Calculated properties

Within PBEsol, Cu4Ag3Sn3 in P3m1 is found to have a volume of the conventional unit cell (10 atoms) of 182.8 Å³.
Within r²SCAN, BaGe7As3P9 in P1 is found to have a unit cell volume (20 atoms) of 449.7 Å³ and a volume per atom of 22.48 Å³.
La2Sc4Sn3O2 (lanthanum scandium tin oxide) in I4/mmm, tetragonal was studied in r²SCAN, where its volume of the conventional unit cell equals 496.1 Å³ and its number of atoms in the cell equals 22.
HfIn3N4 in Pm-3m was studied in PET-OMAD-S (machine-learned potential), where its volume of the conventional unit cell (Z = 1) equals 99.94 Å³.
Cu2Pd3Te4 in P-3m1 was studied in r2SCAN+rVV10, where its unit-cell volume (36 atoms) equals 727.2 Å³ and its volume per atom equals 20.20 Å³.
Within r²SCAN, Sc3In5TaO14 (scandium indium tantalum oxide) in P321, trigonal is found to have a unit cell volume (23 atoms) of 301.1 Å³ and a volume per atom of 13.09 Å³.
α-MgH2 in P4_2/mnm, tetragonal was studied in PET-OMat-S (machine-learned potential), where its cell volume V (6 atoms) equals 61.31 Å³.
Within r²SCAN, BaSrMn3As4 (barium strontium manganese arsenide) in Amm2, orthorhombic is found to have a unit cell volume of 1693 Å³ and a number of formula units Z of 8.
NaMgP (sodium magnesium phosphide) in P4/nmm, tetragonal was studied in PBEsol, where its cell volume V (6 atoms) equals 126.6 Å³.
TiSb2 (titanium antimonide) in P4/nmm, tetragonal was studied in vdW-DF-cx, where its unit cell volume (6 atoms) equals 132.9 Å³.
intermetallic CaSc2Ni in Pmc2_1, orthorhombic was studied in r²SCAN, where its cell volume (Z = 4) equals 399.2 Å³ and its volume per atom equals 24.95 Å³.
Within MACE-MPA-0 (machine-learned potential), intermetallic FeCoAl2 in I4_1/amd, tetragonal is found to have a unit cell volume of 370.6 Å³, a number of atoms in the cell of 32 and a volume per atom of 11.58 Å³.
Within r2SCAN+U+rVV10, Cu2CoTeO6 in I2_12_12_1, orthorhombic is found to have a volume of the unit cell of 871.2 Å³ and a number of atoms in the cell of 80.
chalcopyrite CuAlSe2 was studied in PBEsol, where its volume of the unit cell equals 341.4 Å³ and its number of formula units Z equals 4.
Within PBEsol, ScBN2 in Pmn2_1, orthorhombic is found to have a unit cell volume of 69.18 Å³ and a number of atoms in the cell of 8.
ZrTiSi (zirconium titanium silicide) in I4/mmm, tetragonal was studied in PBEsol, where its cell volume V (Z = 4) equals 204.8 Å³.
LuGe3 (lutetium germanide) in Cmcm, orthorhombic was studied in PET-MAD-S 1.6 (machine-learned potential), where its unit cell volume equals 313.2 Å³ and its number of atoms in the cell equals 16.
Li4HI3 in Pm-3m, cubic was studied in vdW-DF-cx, where its cell volume (8 atoms) equals 196.2 Å³ and its volume per atom equals 24.53 Å³.
Cu2HfP2 (copper hafnium phosphide) in P-3m1, trigonal was studied in LDA, where its cell volume V (5 atoms) equals 71.83 Å³.
Within r²SCAN, K6O2S in P-31m is found to have a volume of the unit cell (Z = 1) of 275.9 Å³ and a volume per atom of 30.65 Å³.
Within PBEsol, Pr2ThCo4I (praseodymium thorium cobalt iodide) in P-6m2, hexagonal is found to have a volume of the conventional unit cell of 169.6 Å³ and a number of atoms in the cell of 8.
trigonal LiNbO3 was studied in PBEsol, where its cell volume (hexagonal axes, 30 atoms) equals 315.2 Å³.
intermetallic NiAl2 in Fm-3m, cubic was studied in EAM (force field), where its unit cell volume (12 atoms) equals 203.5 Å³ and its volume per atom equals 16.96 Å³.
Within PBEsol, KBaBO3 in C2/m, monoclinic is found to have a volume of the conventional unit cell of 362.6 Å³ and a number of formula units Z of 4.